Calculated properties

formula  space group  system  theory  electronic heat capacity coefficient γ [mJ/(mol K²)]
MoCo3  Pmmn  (100) surface, 4.0 Å film  PBEsol+DMFT  34.332
monoclinic Mg$_{3}$Y$_{2}$Co$_{2}$  P2/m  -  PBEsol+DMFT  17.038
WRu5  -  (10-10) film, about 8 Å thick ({11-20} on the underlying hexagonal axes)  PBEsol+DMFT  24.870
TiAu2  P4/nmm  -  PBEsol+DMFT  4.344
tetragonal TaNbSn  I4mm  -  PBEsol+DMFT  3.471
RuP  Cmcm  -  PBEsol+DMFT  2.380
cubic Fe$_{3}$As  Pm$\bar{3}$m  (111)-oriented surface, 4.1 Å slab  PBEsol+DMFT  134.96
cubic TiCo$_{2}$Ge  Fm$\bar{3}$m  (110)-oriented surface, 4.1 Å slab  PBEsol+DMFT  10.124